Simulation summary

Crystal	Symmetry	Case	Functional	Remark	Result
low quartz (silica)	-	C-on-O substitution next to a C-on-O substitution (C_O–C_O)	PBE0	the host may rearrange around C_O–C_O(+2)	transition level above valence band (+2/0) 2.46 eV
Ba1 P2 Sn1	C2/c, No. 15	-	r²SCAN+rVV10	-	nearest neighbours (Sn–P) 2.50 Å; nearest neighbours (Ba–P) 3.15 Å
MAB phase manganese aluminum boride	Cmmm, No. 65	-	r2SCAN	-	compliances at 0 K (S11) 2.93 1/TPa; compliances at 0 K (S22) 3.77 1/TPa; compliances at 0 K (S33) 5.88 1/TPa; compliances at 0 K (S12) -0.83 1/TPa; compliances at 0 K (S13) -0.39 1/TPa; compliances at 0 K (S23) -1.05 1/TPa
S3 Se1 Zn4	P4̄3m, No. 215	Se on the Zn site (Se_Zn)	HSE06	-	transition level above valence band (-1/-2) 2.22 eV; transition level below conduction band (-1/-2) 0.84 eV